First-principles data

[DFT-PBEsol] rutile germania: conventional cell volume (Z = 2) = 56.55 Å³
[r²SCAN+U] MgMn2(PO4)2F2 in P1: conventional cell volume (15 atoms) = 177.0 Å³, volume per atom = 11.80 Å³
[TPSSh] CsAgHfF6 in P312: conventional cell volume (9 atoms) = 202.5 Å³
[MACE-MPA-0 (machine-learned potential)] indium monoselenide in Pnnm: conventional cell volume (Z = 4) = 230.0 Å³
[PET-MAD-S 1.6 (machine-learned potential)] Ba2PdGa2 in C2/m: conventional cell volume (Z = 4) = 587.0 Å³
[DFT-HSE06] lithium metasilicate in Cmc21: conventional cell volume (24 atoms) = 235.2 Å³
[GFN1-xTB (tight binding)] Ga3AlAs3Sb in P3m1: conventional cell volume = 196.3 Å³, number of formula units Z = 1, volume per atom = 24.53 Å³
[DFT-PBE] KHg4In6 in P4/mmm: conventional cell volume = 333.2 Å³, number of atoms in the cell = 11
[DFT-PBEsol] BaTe4O9 in C2/c: conventional cell volume = 1870 Å³, number of formula units Z = 8
[DFT-HSE06] Cd3O2S in Cmc21: conventional cell volume = 451.7 Å³, number of formula units Z = 4, volume per atom = 18.82 Å³
[MACE-MPA-0 (machine-learned potential)] VWCo2Sb2 in P-4m2: conventional cell volume (Z = 1) = 100.4 Å³
[r²SCAN+rVV10] C10H18CoN2O8 in P21/c: conventional cell volume (78 atoms) = 700.4 Å³
[DFT-r2SCAN] AuSbF2 in Cmcm: conventional cell volume = 331.0 Å³, number of formula units Z = 4, volume per atom = 20.69 Å³
[r²SCAN+rVV10] EuV2O2F8 in P-1: conventional cell volume = 164.2 Å³, number of formula units Z = 1
[DFT-PBE] fcc nickel: conventional cell volume (4 atoms) = 43.15 Å³
[WC] AgZr3 in P-6m2: conventional cell volume (4 atoms) = 84.30 Å³, volume per atom = 21.07 Å³
[DFT-PBEsol] TiMoZrC in P63mc: conventional cell volume (Z = 2) = 119.0 Å³, volume per atom = 14.88 Å³
[HSE06+D3] Pb3SnTe4 in P4/mmm: conventional cell volume (Z = 1) = 256.1 Å³
[DFT-PBEsol] CuAu-ordered InGaSb2 in P-4m2: conventional cell volume = 125.4 Å³, number of formula units Z = 1
[GFN1-xTB (tight binding)] GeSi3C4 in Pmm2: conventional cell volume = 97.24 Å³, number of formula units Z = 1, volume per atom = 12.16 Å³
[MS1] TiAgCuAl in F-43m: conventional cell volume (16 atoms) = 238.7 Å³
[r²SCAN+rVV10] ZrVTe4 in I4/mmm: conventional cell volume = 636.5 Å³, number of formula units Z = 4
[DFT-r2SCAN] GaAlSe3 in R32: conventional cell volume (hexagonal axes, 30 atoms) = 630.5 Å³
[r²SCAN+rVV10] MgAs2 in P21/c: conventional cell volume = 635.0 Å³, number of atoms in the cell = 24
[DFT-r2SCAN] MnCrSe2Br in Pnma: conventional cell volume (Z = 4) = 448.4 Å³
[r²SCAN+SOC] MgLaScPt2 in F222: conventional cell volume (Z = 4) = 437.2 Å³
[rigid-ion Morse (force field)] BaSrZn4O6 in C2/m (remark: doubtful: it relaxed to a cell whose proportions differ from the given one's by over 8%): conventional cell volume (24 atoms) = 313.7 Å³
[DFT-r2SCAN] Na2LiTaNb2O6 in Cmcm: conventional cell volume = 1500 Å³, number of atoms in the cell = 144
[DFT-PBEsol] CdWN2 in P63/mmc: conventional cell volume = 89.96 Å³, number of atoms in the cell = 8, volume per atom = 11.24 Å³
[vdW-DF] CaN6 in P21/m: conventional cell volume (14 atoms) = 198.7 Å³, volume per atom = 14.19 Å³
[DFT-r2SCAN] rock salt quicklime in Fm-3m: conventional cell volume = 110.2 Å³, number of formula units Z = 4
[DFT-r2SCAN] hexagonal nickel selenide in P63/mmc: conventional cell volume (4 atoms) = 60.76 Å³